Simulation summary

compound; space group; theory; optical dielectric constant (real part, 633 nm); Im(ε) at 633 nm
PdSi₂; Cmce; r2SCAN; 7.3; 19
TiRhIrCu; F-43m; r2SCAN; 13; 32
Pd₂PtB; Pmmn; r2SCAN; -8.2; 19
Ag₃Zn₁₃; Amm2; r2SCAN; -34; 15
In₂Sn₇; P-31m; r2SCAN; -40; 27
Sc₆ZnGa₅; Cmmm; r2SCAN; 0.26; 28
MgZn₃Al; P2₁/m; r2SCAN; -27; 41
Mg₂PtAu₄; I4/mmm; r2SCAN; -11; 19
YRh₂Zn₂; P4/mbm; r2SCAN; 3.6; 18
NaCl-type protactinium nitride; -; r2SCAN; -6.9; 15
Ti3Ni3Pd; P63/m; r2SCAN; 8.9; 28
HfZr₂Ni₂; P4/mbm; r2SCAN; -6.3; 19